{"formula": "CaIn2PbI3Br3", "sg": "No. 1", "xc": "HSE06", "volume [Å³ per atom]": 42}